First-principles data

Tl10Hg3Cl16 (I4/m) was studied in r²SCAN+rVV10, where its elastic constant (C16) equals 0.2 GPa.
Germanium-site antimony (SbGe) in Ag2CdGeS4 (Pmn21) (Δμ at the growth limit of lowest defect ΔHf) was studied in r²SCAN with HSE06 band edges, where its formation energy with Fermi level at valence band top (charge +1) equals -0.19 eV, its formation energy with Fermi level at valence band top (charge 0) equals 0.95 eV and its formation energy with Fermi level at valence band top (charge -1) equals 2.30 eV.
Within r²SCAN+rVV10, the (110) surface of CaTeO3 (Pca21) is found to have a surface energy of 0.68 J/m².
Within r2SCAN, InHf3F15 (R-3c) (absolute temperature 300 K) is found to have a median free path (heat carriers) of 8.4 nm, a median speed (heat carriers) of 2.5 km/s and a median lifetime (heat carriers) of 3.1 ps.
SrFePtO6 (P312) was studied in r²SCAN with spin–orbit coupling, where its magnetic anisotropy constant equals -8.68 MJ/m³ and its magnetic anisotropy energy equals -6.5 meV per magnetic atom.
Within r²SCAN+rVV10, Ga2Sn2Bi (P4/mbm) is found to have a field gradient Vzz (Bi) of -4.88 ×10²¹ V/m², a field gradient's asymmetry (Bi) of 0.00, a quadrupole coupling size (Bi) of 49.8 MHz and a highest NQR line (Bi) of 8.30 MHz.
Within HSE06, germanium-site aluminum (AlGe) in Zr3GeO8 (I-42m) is found to have a transition level above valence band (+1/-1) of 1.03 eV and a transition level below conduction band (+1/-1) of 4.69 eV.
Within r²SCAN+rVV10, C8H14Cl2Cu2N4S2 (P21/c) is found to have an electron density of states mass of 15 m_e, an effective density of conduction states at 300 K of 1.4e+21 per cm³, a distance to the next conduction band of 0.00 eV, a hole mass of 16 m_e, a hole density of states mass of 17 m_e and an effective density of valence states at 300 K of 1.8e+21 per cm³.
A (110)-oriented surface of CaC2-type BaC2 was studied in r²SCAN+rVV10, where its surface ionization energy equals 4.41 eV.
Cs3TaTe4 (Pnma) was studied in r²SCAN+rVV10, where its volume equals 45.8 Å³ per atom.
Within r²SCAN+rVV10, BaGa2As2 (P21/c) is found to have a shear modulus of 27.9 GPa, a Young's modulus of 69.4 GPa, a Poisson ratio of 0.24, a density of 5.56 g/cm³, a hydrostatic bulk modulus of 43.9 GPa and a universal anisotropy index of 1.4. Experimentally, BaGa2As2 (phase not stated) has a density of 5.53 g/cm³ (200 K, calculated from X-ray cell).
Within PBE0, NiPS3 (C2/m) (geometry: r2SCAN-rVV10) is found to have a theoretical least direct gap of 3.74 eV. When it is measured, the band gap is 1.6 eV (monoclinic, approximate).
Within r2SCAN, a (20-21)-oriented surface of La2Al7 (P-3m1) is found to have a work function of 3.66 eV.
Within r2SCAN, the magnesium-carbon pair (MgSi–CSi) in alpha-quartz SiO2 (P3221) (remark: the host may rearrange around C_Si–Mg_Si(+1); C_Si–Mg_Si can rearrange into a lower defect; the host may rearrange around Mg_Si(+1); a lower state of Mg_Si(+1) may be missing) is found to have a binding energy (positive if they attract) (C_Si(0) + Mg_Si(+1) → C_Si–Mg_Si(+1)) of 1.66 eV.
Within r²SCAN with spin–orbit coupling, LaBi5O9 (Cm) (remark: The undoped crystal's own electrons and holes change the coefficient by 10 μV/K or more up to 10¹⁸ per cm³ at 900 K, and the second set's often at heavier doping and lower temperature too. Those values hang on the gap, and on giving electrons and holes the same relaxation time. r2SCAN usually makes a gap too narrow. HSE06 gives these bands a gap of 2.06 eV) is found to have a undoped Seebeck coefficient (best conducting, 900 K) of -292 μV/K, a undoped Seebeck coefficient (second, 900 K) of -848 μV/K and a undoped Seebeck coefficient (third, 900 K) of -760 μV/K.
Mg2InVO6 (R3) was studied in r2SCAN (remark: signs depend on the cell's orientation), where its ions' part of the Pockels coefficient (r33) equals 13.4 pm/V, its ions' part of the Pockels coefficient (r13) equals 6.18 pm/V, its ions' part of the Pockels coefficient (r51) equals 4.93 pm/V, its ions' part of the Pockels coefficient (r41) equals -0.52 pm/V, its ions' part of the Pockels coefficient (r11) equals 0.38 pm/V and its ions' part of the Pockels coefficient (r22) equals 0.16 pm/V.
The (001) surface of BaS3 (P21212) (ending in S over S and BaS, from the bulk band edges) was studied in HSE06, where its surface ionization energy equals 6.19 eV.
A neutral Ga-on-Cr antisite in Ti2Cr2GaS8 (Imm2) (26-atom cell) was studied in PBEsol, where its density of states within about 0.4 eV of the Fermi level equals 0.321 states/eV per atom, its spin polarisation near the Fermi level equals -48.09 %, its net spin moment of the cell equals 7.184 μB and its largest spin moment on one atom equals 2.399 μB.
Zr4CSb2As (P-3m1) was studied in r2SCAN, where its interband ε2 (3 eV) equals 13 and its interband ε2 (5 eV) equals 9.5.
ordered GaSe0.5S0.5 (P-6m2) was studied in PET-OMAD-S+D3(BJ) (machine-learned potential), where its formation energy equals -0.62 eV per atom.
Within HSE06, La3AuS6 (P-1) (-1.2% biaxial strain parallel to (001)) is found to have a theoretical band gap of 1.58 eV.
Within r2SCAN, the 119Sn Mössbauer spectrum of Sr3Ag3Sn (C2/m) is found to have an isomer shift against CaSnO3 or SnO2 (Sn) of 1.91 mm/s, a quadrupole splitting (Sn) of -0.54 mm/s, a field gradient Vzz (Sn) of 6.56 ×10²¹ V/m² and a field gradient's asymmetry (Sn) of 0.04.
Within rMS-RPBEl, MoAl (P4/mmm) is found to have a volume of 15.3 Å³ per atom.
Within r2SCAN, TaVMo6 (P4/mmm) (remark: metallic, and in good metals electrons carry most of the heat) is found to have a bulk over shear modulus of 2.34, a longitudinal sound speed of 6.11 km/s, a transverse sound speed of 3.19 km/s, a mean sound speed of 3.57 km/s, a Debye temperature of 426 K and a minimum lattice thermal conductivity of 1.1 W/(m K).
BiF3 (Pnma) (at 300 K) was studied in r2SCAN, where its lattice thermal conductivity (a) equals 2.2 W/(m K), its lattice thermal conductivity (b) equals 1.9 W/(m K) and its lattice thermal conductivity (c) equals 1.4 W/(m K).
Th3P4-type Th3Sb4 was studied in r²SCAN with spin–orbit coupling (remark: The undoped crystal's own electrons and holes change the coefficient by 10 μV/K or more up to 10¹⁹ per cm³ at 300 K, up to 10²⁰ at 600 K and up to 10²⁰ at 900 K, and the second set's often at heavier doping and lower temperature too. Those values hang on the gap, and on giving electrons and holes the same relaxation time. r2SCAN usually makes a gap too narrow. HSE06 gives these bands a gap of 0.07 eV), where its undoped conductivity over relaxation time (300 K) equals 0.37 ×10¹⁸ per Ω m s, its undoped conductivity over relaxation time (600 K) equals 2.5 ×10¹⁸ per Ω m s and its undoped conductivity over relaxation time (900 K) equals 5.8 ×10¹⁸ per Ω m s.
Within r2SCAN, IrCu2Al4 (Cmmm) is found to have an elastic constant (C44) of 99.6 GPa, an elastic constant (C55) of 91.3 GPa and an elastic constant (C66) of 120 GPa.
Within r2SCAN, GdNi3Al9 (R32) is found to have a net magnetic moment of 0.00 μB per atom.
Ti2VSe4 (Cm) was studied in r2SCAN, where its theoretical band gap equals 0.05 eV.
CaPdP (Pmc21) was studied in r2SCAN, where its formation energy equals -1.13 eV per atom.
C17H11LaO11 (P-1) was studied in r²SCAN+rVV10, where its electron mass (at 14° from [11−1]) equals 9.5 m_e, its electron mass (at 8° from [1−1−1]) equals 11 m_e and its electron mass (at 32° from a) equals 35 m_e.
Within r²SCAN+U, Li3FeO3 (Pnma) is found to have a density of 2.98 g/cm³ and an energy above competing phases of 34 meV/atom.